Calculated properties

| formula | space group | system | experiment | functional | remark | result |
|---|---|---|---|---|---|---|
| FeB-type ZrGe | - | (001) face, terminated by Zr over Ge | - | r2SCAN | - | outward relaxation of surface Zr atoms relative to the slab center -0.19 Å |
| cubic RhSbSe | P2₁3 | - | - | r2SCAN | - | pressure shift rate of the highest-frequency vibrational mode 3.3 cm-1/GPa; Grüneisen constant of the highest-frequency vibration 1.65; min. Grüneisen γ (modes ≥ 50 cm-1) 0.7; bulk modulus B 123 GPa |
| tetragonal Ti₂Zn₃ | I4/mmm | - | - | r2SCAN | - | absorptive part of the interband relative permittivity at 3 eV 15; absorptive part of the interband relative permittivity at 5 eV 8.6 |
| rhombohedral LaCuO₂(011̄2) covered by orthorhombic AlGaN₂(110) [wurtzite (10-10)] | - | - | - | r2SCAN+rVV10 with HSE06 band edges | - | valence band offset E_v(AlGaN₂) − E_v(LaCuO₂) -0.36 eV; conduction band offset E_c(AlGaN₂) − E_c(LaCuO₂) 0.21 eV |
| spinel CuRh₂Se₄ | - | - | - | PBEsol | - | formation energy -0.4 eV atom⁻¹ |
| CuCd2GaSe4 | I-42m | - | - | HSE06 | - | theoretical band gap E_g 1.3 eV |
| Ti3Co4Zn | R-3m | - | - | r2SCAN | - | magnetization M 0.3 Bohr magnetons per atom |
| trigonal ZnGeF₆ | P3̄1c | temperature: 300 K | - | r2SCAN | - | median mean free path Λ of thermal energy carriers 22 nm; median heat-carrier speed 2.5 km s⁻¹; median relaxation time of heat-carrying phonons 7.3 ps |
| rhombohedral Ca₂LaBiO₆ | R3̄ | - | - | r2SCAN | - | high-frequency dielectric constant 4.14; ionic dielectric constant 11.7; refractive index (RI) 2.03; birefringence Δn 0.005; R (below E_g) 0.116; electronic polarizability 18.8 Å³ per formula unit |
| rhombohedral Ti₆MnGe | R3̄m | - | - | r2SCAN | - | D_calc 5.30 g/cm3; E_hull (compound itself excluded from the hull) 109 meV atom⁻¹; atomisation energy per atom 4.58 eV atom⁻¹; total DOS at the Fermi energy 0.58 per eV per atom |
| rhombohedral MgV₂TaO₆ | R3 | - | - | r2SCAN | - | magnetization M 0.5 Bohr magnetons per atom |
| Y5GeSe4 | Immm | - | - | r2SCAN | - | intensity reflection coefficient at 450 nm 27 %; intensity reflection coefficient at 550 nm 27 %; intensity reflection coefficient at 633 nm 22 %; intensity reflection coefficient at 650 nm 22 % |
| rhombohedral Sc₃InO₆ | R3 | - | - | MS-B86bl | - | E_onset (α = 10 μm⁻¹) 4.891 eV; optical reflectivity at a wavelength of 589 nm 13.40 %; index of refraction at 589 nm 2.155; extinction coefficient k at 589 nm 0.000; index of refraction at 193 nm 2.506; extinction coefficient k at 193 nm 1.256 |
| orthorhombic Cr₂Ni₅Ru | Immm | - | - | r2SCAN | - | perceptual lightness L* 84; redness (a*) 0.00; b* value 0.00; metric chroma C*_ab 0.00 |
| orthorhombic Ba₂MgSe₃ | Pnma | - | - | r2SCAN | - | r2SCAN gap without SOC 2.43 eV |
| monoclinic ReO₂F₃ | P2₁/c | (100) face, terminated by F over O, from the bulk band edges | - | HSE06 | - | CBM depth below vacuum 5.0 eV |
| trigonal RbLiGeF₆ | P312 | - | - | PBEsol | - | volume 15 Å^3/atom |
| monoclinic InSb₃S₆ | P2₁/m | - | - | r2SCAN+rVV10 | - | D_calc 4.56 g/cm3; E_hull (compound itself excluded from the hull) 21 meV atom⁻¹; atomisation energy per atom 3.37 eV atom⁻¹ |
| orthorhombic Rb₂AgNbS₄ | Fddd | hydrogen interstitial | - | HSE06 | - | charge-state transition level (0/1+) referenced to the VBM 1.82 eV; charge-state transition level (0/1+) under the CBM 1.31 eV; charge-state transition level (1-/0) referenced to the VBM 2.30 eV; charge-state transition level (1-/0) under the CBM 0.83 eV |
| Pb5Zr4TiO15 | P1 | - | - | r2SCAN | - | average atomic basin volume of lead from Bader analysis 20.8 Å3; average atomic basin volume of zirconium from Bader analysis 10.1 Å3; average atomic basin volume of titanium from Bader analysis 7.1 Å3; average atomic basin volume of oxygen from Bader analysis 13.5 Å3 |
| CaIrGaAl | R3m | (11-20) surface, 4.3 Å film | - | LDA | - | work function Φ 3.3 eV |
| triclinic BaZnSi₃O₈ | P1̄ | - | - | r2SCAN | - | energy separation ΔE to the next valence band 0.00 eV |
| Si2Te | Cmcm | at 600 K | - | r2SCAN+rVV10 | - | κ_L along a 12 W m-1 K-1; lattice thermal conductivity along the b axis 0.64 W m-1 K-1; κ_ph ∥ c 8.0 W m-1 K-1 |
| triclinic Y₆NiBr₁₀ | P1̄ | electrons | - | HSE06+SOC | - | peak τ-scaled power factor σS²/τ at room temperature 12 ×10¹⁰ W/(m K² s); peak τ-scaled power factor σS²/τ at 600 K 26 ×10¹⁰ W/(m K² s); peak τ-scaled power factor σS²/τ at 900 K 34 ×10¹⁰ W/(m K² s) |
| monoclinic C₁₇H₁₇N₃O₂S | P2₁ | - | - | HSE06 | - | theoretical band gap E_g 4.5 eV |
| cubic FeSi | Pm3̄m | - | FeSi (cubic): band gap 0.06 eV (approximate, at or below 100 K; gap disappears on warming) | HSE12s | - | theoretical band gap E_g 0.0 eV |
| cubic ScCo₄Sn | F4̄3m | - | - | r2SCAN | - | absorptive part of the interband relative permittivity at 0.5 eV 31; absorptive part of the interband relative permittivity at 0.75 eV 34; absorptive part of the interband relative permittivity at 1 eV 31; absorptive part of the interband relative permittivity at 1.25 eV 30; absorptive part of the interband relative permittivity at 1.5 eV 37; absorptive part of the interband relative permittivity at 2 eV 38 |
| cubic ZrPdSn | F4̄3m | - | - | r2SCAN | - | energy separation ΔE to the next valence band 0.00 eV |
| monoclinic LiGe₂O₂(AsO₄) | C2/c | - | - | r2SCAN | - | minimum germanium–oxygen bond distance d_min 1.73 Å; minimum arsenic–oxygen bond distance d_min 1.82 Å; minimum lithium–oxygen bond distance d_min 2.02 Å |
| hexagonal Ti₆RhGe₂ | P6̄2m | - | - | r2SCAN | - | magnetization M 0.0 Bohr magnetons per atom |
| cubic BaCo₄InO₇ | F4̄3m | - | - | MACE-MPA-0 (machine-learned potential) | without LO-TO splitting | ω_max(Γ) 516 1/cm |
| rock-salt ScBi | Fm-3m | - | - | r2SCAN with spin-orbit coupling | - | E_inv (r2SCAN, negative for inverted bands) -1.10 eV |